DFT results

When electrons in the conduction band of monoclinic Bi₃FO₄ in P2/c is calculated with HSE06 + spin-orbit coupling, the thermopower S with 1e+18 carriers/cm³ at 600 K is -536 μV/K, the thermopower S with 1e+19 carriers/cm³ at 600 K is -341 μV/K, the thermopower S with 1e+20 carriers/cm³ at 600 K is -170 μV/K and the thermopower S with 1e+21 carriers/cm³ at 600 K is -83 μV/K.
We ran HSE06 + spin-orbit coupling on positive charge carriers (holes) in trigonal AlBiO₆Te in P312 and found that its thermopower S with 1e+18 carriers/cm³ at 600 K is 590 μV/K, its thermopower S with 1e+19 carriers/cm³ at 600 K is 393 μV/K, its thermopower S with 1e+20 carriers/cm³ at 600 K is 208 μV/K and its thermopower S with 1e+21 carriers/cm³ at 600 K is 97 μV/K.
We ran HSE06 + spin-orbit coupling on positive charge carriers (holes) in tetragonal Bi₂Pd₄Sb₂Zr₃ in I4̄2m and found that its thermopower S with 1e+18 carriers/cm³ at 600 K is 660 μV/K, its thermopower S with 1e+19 carriers/cm³ at 600 K is 467 μV/K, its thermopower S with 1e+20 carriers/cm³ at 600 K is 275 μV/K and its thermopower S with 1e+21 carriers/cm³ at 600 K is 112 μV/K.
When electrons in the conduction band of trigonal ordered MoTe₁.₅Se₀.₅ in P3m1 is calculated with r2SCAN + spin-orbit coupling (remark: The undoped crystal's own electrons and holes change the coefficient by 10 μV/K or more up to 10¹⁸ per cm³ at 600 K and up to 10¹⁹ at 900 K, and the second set's often at heavier doping and lower temperature too. Those values hang on the gap, and on giving electrons and holes the same relaxation time. r2SCAN usually makes a gap too narrow. HSE06 gives these bands a gap of 0.95 eV), the thermopower S with 1e+18 carriers/cm³ at 600 K is -583 μV/K, the thermopower S with 1e+19 carriers/cm³ at 600 K is -464 μV/K, the thermopower S with 1e+20 carriers/cm³ at 600 K is -274 μV/K and the thermopower S with 1e+21 carriers/cm³ at 600 K is -111 μV/K.
When positive charge carriers (holes) in orthorhombic S₃Sr in Aea2 is calculated with r2SCAN + spin-orbit coupling, the thermopower S with 1e+18 carriers/cm³ at 600 K is 547 μV/K, the thermopower S with 1e+19 carriers/cm³ at 600 K is 350 μV/K, the thermopower S with 1e+20 carriers/cm³ at 600 K is 167 μV/K and the thermopower S with 1e+21 carriers/cm³ at 600 K is 51 μV/K.
We ran r2SCAN + spin-orbit coupling on electrons in gamma-PdCl2 in P21/c (remark: The undoped crystal's own electrons and holes change the coefficient by 10 μV/K or more up to 10¹⁹ per cm³ at 900 K, and the second set's often at heavier doping and lower temperature too. Those values hang on the gap, and on giving electrons and holes the same relaxation time. r2SCAN usually makes a gap too narrow. HSE06 gives these bands a gap of 2.08 eV) and found that its thermopower S with 1e+18 carriers/cm³ at 600 K is -609 μV/K, its thermopower S with 1e+19 carriers/cm³ at 600 K is -416 μV/K, its thermopower S with 1e+20 carriers/cm³ at 600 K is -226 μV/K and its thermopower S with 1e+21 carriers/cm³ at 600 K is -85 μV/K.
We ran r2SCAN + spin-orbit coupling on holes in Mg3HgSe4 in P-43m and found that its thermopower S with 1e+18 carriers/cm³ at 600 K is 694 μV/K, its thermopower S with 1e+19 carriers/cm³ at 600 K is 496 μV/K, its thermopower S with 1e+20 carriers/cm³ at 600 K is 302 μV/K and its thermopower S with 1e+21 carriers/cm³ at 600 K is 140 μV/K.
When electrons in the conduction band of orthorhombic ordered Ba₀.₂₅Sr₀.₇₅O in Cmmm is calculated with r2SCAN + spin-orbit coupling, the thermopower S with 1e+18 carriers/cm³ at 600 K is -593 μV/K, the thermopower S with 1e+19 carriers/cm³ at 600 K is -397 μV/K, the thermopower S with 1e+20 carriers/cm³ at 600 K is -212 μV/K and the thermopower S with 1e+21 carriers/cm³ at 600 K is -72 μV/K.
We ran HSE06 + spin-orbit coupling on positive charge carriers (holes) in trigonal ordered Cd₀.₅Zn₀.₅Te in P3m1 and found that its thermopower S with 1e+18 carriers/cm³ at 600 K is 500 μV/K, its thermopower S with 1e+19 carriers/cm³ at 600 K is 309 μV/K, its thermopower S with 1e+20 carriers/cm³ at 600 K is 158 μV/K and its thermopower S with 1e+21 carriers/cm³ at 600 K is 54 μV/K.
We ran HSE06 + spin-orbit coupling on electrons in the conduction band of tetragonal Cl₄CuGa in P4̄2c and found that its thermopower S with 1e+18 carriers/cm³ at 600 K is -494 μV/K, its thermopower S with 1e+19 carriers/cm³ at 600 K is -298 μV/K and its thermopower S with 1e+20 carriers/cm³ at 600 K is -125 μV/K.
We ran HSE06 + spin-orbit coupling on holes in Ga2Ge2O7 in C2/m and found that its thermopower S with 1e+18 carriers/cm³ at 600 K is 810 μV/K, its thermopower S with 1e+19 carriers/cm³ at 600 K is 612 μV/K, its thermopower S with 1e+20 carriers/cm³ at 600 K is 415 μV/K and its thermopower S with 1e+21 carriers/cm³ at 600 K is 225 μV/K.
We ran HSE06 + spin-orbit coupling on positive charge carriers (holes) in rock-salt SnTe in Fm3̄m and found that its thermopower S with 1e+18 carriers/cm³ at 600 K is 94 μV/K, its thermopower S with 1e+19 carriers/cm³ at 600 K is 158 μV/K and its thermopower S with 1e+20 carriers/cm³ at 600 K is 133 μV/K.
We ran r2SCAN + spin-orbit coupling on positive charge carriers (holes) in orthorhombic BF₄Ga in Pnma (remark: The holes are so heavy that they may hop rather than move in bands, which the calculation assumes) and found that its thermopower S with 1e+18 carriers/cm³ at 600 K is 837 μV/K, its thermopower S with 1e+19 carriers/cm³ at 600 K is 639 μV/K, its thermopower S with 1e+20 carriers/cm³ at 600 K is 440 μV/K and its thermopower S with 1e+21 carriers/cm³ at 600 K is 243 μV/K.
When positive charge carriers (holes) in orthorhombic B₂C₂Sc in Pbam is calculated with r2SCAN + spin-orbit coupling (remark: The undoped crystal's own electrons and holes change the coefficient by 10 μV/K or more up to 10²¹ per cm³ at 300 K, up to 10²¹ at 600 K and up to 10²¹ at 900 K, and the second set's often at heavier doping and lower temperature too. Those values, of which some even have their sign reversed, hang on the overlap, and on giving electrons and holes the same relaxation time. r2SCAN can close a real gap), the thermopower S with 1e+18 carriers/cm³ at 600 K is -5 μV/K, the thermopower S with 1e+19 carriers/cm³ at 600 K is -5 μV/K, the thermopower S with 1e+20 carriers/cm³ at 600 K is -5 μV/K and the thermopower S with 1e+21 carriers/cm³ at 600 K is -6 μV/K.
When positive charge carriers (holes) in orthorhombic Ca₂MgN₄W in Pmn2₁ is calculated with HSE06 + spin-orbit coupling, the thermopower S with 1e+18 carriers/cm³ at 600 K is 732 μV/K, the thermopower S with 1e+19 carriers/cm³ at 600 K is 534 μV/K, the thermopower S with 1e+20 carriers/cm³ at 600 K is 338 μV/K and the thermopower S with 1e+21 carriers/cm³ at 600 K is 158 μV/K.
When holes in SrAlB3O7 in Cmme is calculated with r2SCAN + spin-orbit coupling, the thermopower S with 1e+18 carriers/cm³ at 600 K is 778 μV/K, the thermopower S with 1e+19 carriers/cm³ at 600 K is 580 μV/K, the thermopower S with 1e+20 carriers/cm³ at 600 K is 383 μV/K and the thermopower S with 1e+21 carriers/cm³ at 600 K is 199 μV/K.